Simulation summary

Task: estimate the HSE06 result for a K dopant on a Ba site in BaB₂Se₄ (Cccm) (remark: further charges may be stable).
Answer: (0/−) CTL above the VBM 0.15 eV and (0/−) CTL below the CBM 2.39 eV

Q: What does r2SCAN give for Cs₂Rb(CO₃)₂ (C2/m)?
A: The formation enthalpy is -1.73 eV atom⁻¹.